Computed values

Crystal  Symmetry  System  Functional  Heat of solution of Cu [eV]  Heat of solution of Cu at saturation [eV]  Change of volume by one atom of Cu [Å³]  Excess of the heat at saturation over that from the element [eV]
Hf4GaC2  Cmcm  dilute Cu solute  r²SCAN  0.05  0.16  -2.1  0.12
trigonal AlCo3Fe2  P-3m1  dilute solid solution of copper  r²SCAN  0.54  0.57  2.6  0.03